formula & space group & theory & remark & result & experiment \\
\hline
tetragonal HgSnAs$_{2}$ & I$\bar{4}$2d & Boltzmann equation in r2SCAN+rVV10 & without scattering by electrons & average lattice thermal conductivity at 300 K for a grain size of 20 nm (r2SCAN+rVV10) 0.550 W/(m·K) & - \\
orthorhombic Al$_{5}$B$_{2}$P$_{5}$As$_{2}$ & Imm2 & AK13 & - & effective mass of electrons 0.43 m₀ & - \\
alpha-germanium selenide & Pnma & revPBE+D3 & D3 may have made this false & ΔH$_{f}$ -0.31 eV/atom & formation enthalpy = -50.3 kJ/mol (298.15 K) \\
Th(SeO3)2 & P21/c & r2SCAN & - & α$_{h}$ 5.62; average energy of the polar longitudinal-optic modes 56 meV & - \\